ordered LaPtSb0.5As0.5 (C2/m, monoclinic) by MACE-MPA-0 (machine-learned potential) (remark: doubtful: the cell and its end members may not have kept one structure) → mixing energy relative to LaPtAs and LaPtSb in the P63/mmc structure 6.952 meV atom⁻¹